DFT results

| compound | functional | total magnetic moment [μB per formula unit] |
|---|---|---|
| α-TiPt | rVV10 | 0.00 |